First-principles data

At the r2SCAN+rVV10 level, C24H38N8O8 (P-1) shows a mean Bader basin volume (C) of 9.6 Å³, a mean Bader basin volume (H) of 4.9 Å³, a mean Bader basin volume (O) of 18.4 Å³ and a mean Bader basin volume (N) of 14.1 Å³.

According to r2SCAN+rVV10, Ba6AuN (P-31m) has a mean Bader basin volume (Ba) of 53.7 Å³, a mean Bader basin volume (Au) of 56.7 Å³ and a mean Bader basin volume (N) of 20.7 Å³.

According to DFT (r2SCAN), BaSrB2O5 (P21/c) has a mean Bader basin volume (Ba) of 25.2 Å³, a mean Bader basin volume (Sr) of 17.4 Å³, a mean Bader basin volume (B) of 1.7 Å³ and a mean Bader basin volume (O) of 17.3 Å³.

At the DFT (r2SCAN) level, Cm4NiRh3 (Pmm2) shows a mean Bader basin volume (Cm) of 21.0 Å³, a mean Bader basin volume (Ni) of 18.6 Å³ and a mean Bader basin volume (Rh) of 22.7 Å³.

According to DFT (r2SCAN), La3Pd4Si2 (C2/m) has a mean Bader basin volume (La) of 22.4 Å³, a mean Bader basin volume (Pd) of 23.6 Å³ and a mean Bader basin volume (Si) of 18.2 Å³.

According to DFT (r2SCAN), SrCu2GeSe4 (I222) has a mean Bader basin volume (Sr) of 20.2 Å³, a mean Bader basin volume (Cu) of 16.5 Å³, a mean Bader basin volume (Ge) of 15.0 Å³ and a mean Bader basin volume (Se) of 31.3 Å³.

At the DFT (r2SCAN) level, CsIrHF6 (P1) shows a mean Bader basin volume (Cs) of 35.3 Å³, a mean Bader basin volume (Ir) of 12.6 Å³, a mean Bader basin volume (H) of 0.9 Å³ and a mean Bader basin volume (F) of 15.9 Å³.

According to DFT (r2SCAN), Mg3Ni2Si4 (C2/m) has a mean Bader basin volume (Mg) of 6.0 Å³, a mean Bader basin volume (Ni) of 16.5 Å³ and a mean Bader basin volume (Si) of 22.0 Å³.